1. Cu4Al3 [R-3]: r²SCAN cell volume V (hexagonal axes) 530.0 Å³, number of atoms in the cell 42
2. V4ReSi3 [I4/mcm]: r²SCAN cell volume V (32 atoms) 421.4 Å³